When the platinum zinc indium silicide Pt2Zn4InSi (P-6m2, No. 187) is calculated with PET-OMAD-S (machine-learned potential), the Voigt–Reuss–Hill shear modulus is 25.21 GPa, the aggregate Young's modulus Y (VRH) is 70.94 GPa, the single-crystal elastic constant C11 is 190.3 GPa, the single-crystal elastic constant C12 is 157.2 GPa, the single-crystal elastic constant C13 is 57.59 GPa and the single-crystal elastic constant C33 is 224.2 GPa.
We ran hybrid DFT (HSE06) on BaSr2SnO (P4/mmm) and found that its Voigt–Reuss–Hill shear modulus is 34.05 GPa, its aggregate Young's modulus Y (VRH) is 81.36 GPa, its single-crystal elastic constant C11 is 80.95 GPa, its single-crystal elastic constant C12 is 30.31 GPa, its single-crystal elastic constant C13 is 21.03 GPa and its single-crystal elastic constant C33 is 93.17 GPa.
We ran PET-OMat-S (machine-learned potential) on Zn2Cd2Se3Te (Pm, No. 6) and found that its Voigt–Reuss–Hill shear modulus is 17.81 GPa, its aggregate Young's modulus Y (VRH) is 47.13 GPa, its Poisson's ratio from the Hill-averaged bulk and shear moduli is 0.323, its aggregate compressional wave velocity V_P is 3.586 km/s, its transverse wave speed c_T in a polycrystalline solid is 1.834 km/s and its Debye temperature from elastic constants is 200.9 K.
We ran MACE-MPA-0 (machine-learned potential) on the lanthanum nickel nitride La2NiN2 (I4/mmm, No. 139) and found that its Voigt–Reuss–Hill shear modulus is 38.34 GPa, its aggregate Young's modulus Y (VRH) is 101.5 GPa, its single-crystal elastic constant C11 is 180.1 GPa, its single-crystal elastic constant C12 is 56.09 GPa, its single-crystal elastic constant C13 is 57.13 GPa and its single-crystal elastic constant C33 is 162.4 GPa.
When Ca2AuP (Fm-3m) is calculated with DFT-PBEsol, the Voigt–Reuss–Hill shear modulus is 35.31 GPa, the aggregate Young's modulus Y (VRH) is 88.75 GPa, the single-crystal elastic constant C11 is 131.7 GPa, the single-crystal elastic constant C12 is 25.33 GPa and the single-crystal elastic constant C44 is 26.69 GPa.
When intermetallic NbWMo2 (F-43m, No. 216) is calculated with MACE-MPA-0 (machine-learned potential), the Voigt–Reuss–Hill shear modulus is 109.2 GPa, the aggregate Young's modulus Y (VRH) is 293.4 GPa, the single-crystal elastic constant C11 is 536.1 GPa, the single-crystal elastic constant C12 is 199.4 GPa, the single-crystal elastic constant C44 is 81.21 GPa and the Poisson's ratio from the Hill-averaged bulk and shear moduli is 0.343.
When intermetallic Co6AgCu (C2/m, No. 12) is calculated with EAM (force field), the Voigt–Reuss–Hill shear modulus is 46.50 GPa, the aggregate Young's modulus Y (VRH) is 126.6 GPa, the Poisson's ratio from the Hill-averaged bulk and shear moduli is 0.361, the aggregate compressional wave velocity V_P is 4.875 km/s, the transverse wave speed c_T in a polycrystalline solid is 2.273 km/s and the Debye temperature from elastic constants is 331.8 K.
When B2Al2N3As (Pmm2, No. 25) is calculated with SevenNet-l3i5 (machine-learned potential) (remark: doubtful: it relaxed to a cell whose proportions differ from the given one's by over 8%), the Voigt–Reuss–Hill shear modulus is 56.58 GPa, the aggregate Young's modulus Y (VRH) is 149.3 GPa, the Poisson's ratio from the Hill-averaged bulk and shear moduli is 0.320, the aggregate compressional wave velocity V_P is 7.383 km/s, the transverse wave speed c_T in a polycrystalline solid is 3.802 km/s and the Debye temperature from elastic constants is 584.3 K.
When ZnHg3S3Se (R3m) is calculated with PET-OMAD-S (machine-learned potential), the Voigt–Reuss–Hill shear modulus is 16.44 GPa, the aggregate Young's modulus Y (VRH) is 45.07 GPa, the single-crystal elastic constant C11 is 80.33 GPa, the single-crystal elastic constant C12 is 43.13 GPa, the single-crystal elastic constant C13 is 43.85 GPa and the single-crystal elastic constant C33 is 104.3 GPa.
We ran DFT-PBEsol on Cs4AuIBrCl (P2/m, No. 10) and found that its Voigt–Reuss–Hill shear modulus is 5.27 GPa, its aggregate Young's modulus Y (VRH) is 13.73 GPa, its highest zone-center phonon frequency of the computed cell is 104.2 cm-1, its alloy formation enthalpy from the P2/m parent compounds Cs4AuBr2Cl and Cs4AuI2Cl is 0.625 meV/atom, its Poisson's ratio from the Hill-averaged bulk and shear moduli is 0.302 and its aggregate compressional wave velocity V_P is 2.080 km/s.
We ran PET-OMat-S (machine-learned potential) on intermetallic Zr3Co2Ga3 (P-62m, No. 189) and found that its Voigt–Reuss–Hill shear modulus is 61.13 GPa, its aggregate Young's modulus Y (VRH) is 157.0 GPa, its single-crystal elastic constant C11 is 190.8 GPa, its single-crystal elastic constant C12 is 89.29 GPa, its single-crystal elastic constant C13 is 87.21 GPa and its single-crystal elastic constant C33 is 181.9 GPa.
We ran PET-OMAD-S (machine-learned potential) on NbMo3 (P4/mmm) and found that its Voigt–Reuss–Hill shear modulus is 81.11 GPa, its aggregate Young's modulus Y (VRH) is 218.0 GPa, its single-crystal elastic constant C11 is 334.1 GPa, its single-crystal elastic constant C12 is 211.0 GPa, its single-crystal elastic constant C13 is 153.3 GPa and its single-crystal elastic constant C33 is 391.0 GPa.